DFT results

With r2SCAN meta-GGA, we obtain for Cs3KRb2O6 (Imm2) (-1.2% biaxial strain in the (001) plane) a mean electron mass of 0.63 m_e.
With r2SCAN+rVV10, we obtain for Na(O2)F2 (P-1) a mean electron mass of 2.80 m_e.
Calculations on MgS2 (Pa-3) with r2SCAN meta-GGA yield a mean electron mass of 0.88 m_e.
With r2SCAN+U+rVV10, we obtain for TlMgMnCl6 (P-3) a mean electron mass of 1.40 m_e.
With r2SCAN+rVV10, we obtain for C16H12ClNO3 (P-1) a mean electron mass of 10.00 m_e.
With HSE06 hybrid DFT, we obtain for NbVO5 (Ama2) a mean electron mass of 0.78 m_e.
Calculations on RaYbSi4N7 (P6_3mc) with r2SCAN meta-GGA yield a mean electron mass of 38.00 m_e.
With r2SCAN+U, we obtain for BaNiCo3O8 (R-3m) a mean electron mass of 1.20 m_e.
Calculations on ordered Sc0.25In0.25Al0.5N (P2/m) with WC (remark: doubtful) yield a mean electron mass of 0.56 m_e.
With HSE06 hybrid DFT, we obtain for LiNbOsGe (F-43m) a mean electron mass of 0.34 m_e.
Calculations on UH2Cl2 (R-3m) with r2SCAN+rVV10 yield a mean electron mass of 4.80 m_e.
With r2SCAN+rVV10, we obtain for C14H11N3O2S (P-1) a mean electron mass of 5.90 m_e.
With r2SCAN+rVV10, we obtain for CsHBrF (Pm) a mean electron mass of 0.39 m_e.
With r2SCAN meta-GGA, we obtain for K3Sr2PtO6 (C2/m) a mean electron mass of 23.00 m_e.
Calculations on double perovskite Ba2DySbO6 with r2SCAN meta-GGA yield a mean electron mass of 0.41 m_e.
Calculations on NaPb2MoF8 (P2/m) with r2SCAN+U yield a mean electron mass of 0.94 m_e.
With rVV10, we obtain for ordered Al2S2Te0.5Se0.5 (Cm) a mean electron mass of 0.73 m_e.
With r2SCAN meta-GGA, we obtain for K3H5P4O14 (C2/c) a mean electron mass of 0.53 m_e.
With r2SCAN+rVV10, we obtain for scandium(III) selenide (Sc2Se3) (Pnma) a mean electron mass of 0.55 m_e.
With AM05, we obtain for Lu2O2Te (P-3m1) a mean electron mass of 0.35 m_e.
With r2SCAN+rVV10, we obtain for sulfuric acid monohydrate ((H3O)HSO4) (P2_12_12_1) a mean electron mass of 0.52 m_e.
Calculations on ilmenite NiTiO3 (R-3) (at 4 GPa) with r2SCAN meta-GGA yield a mean electron mass of 1.95 m_e.
Calculations on BaCaYSbO6 (F-43m) with r2SCAN meta-GGA yield a mean electron mass of 0.40 m_e.
Calculations on HfSnSi2O8 (I-4m2) with SG4 yield a mean electron mass of 0.42 m_e.
Calculations on La2SnCl2 (P-3m1) with r2SCAN+rVV10 yield a mean electron mass of 0.46 m_e.
Calculations on ordered BaIn1.5Ga0.5O4 (P3) with PBEsol+D3 yield a mean electron mass of 0.29 m_e.
With r2SCAN+rVV10, we obtain for Hf3TeCl7 (Cm) a mean electron mass of 2.40 m_e.
Calculations on TlAgNpS3 (Cmcm) with r2SCAN meta-GGA yield a mean electron mass of 4.00 m_e.
With DFT-LDA, we obtain for SrMgZn2F8 (Cmmm) a mean electron mass of 0.50 m_e.
With r2SCAN meta-GGA, we obtain for CdHg2S3 (Cmc2_1) a mean electron mass of 0.06 m_e.
Calculations on Li2YSbSe4 (P2/m) with DFT (PBEsol) (remark: doubtful) yield a mean electron mass of 0.33 m_e.
Calculations on C8H10BaN2O7 (C2/c) with r2SCAN+rVV10 yield a mean electron mass of 1.90 m_e.